Calculated properties

Compound, Symmetry, Theory, Result
Ba2NpCmO6, "Fm-3m, #225", DFT-r2SCAN, cohesive energy (E_coh) 6.19 eV per atom; D_calc 8.28 g cm⁻³; heat of formation with spin-orbit effects included -3.298 eV per atom
MgHgO2, R-3m, AFQMC, cohesive energy (E_coh) 3.599 eV per atom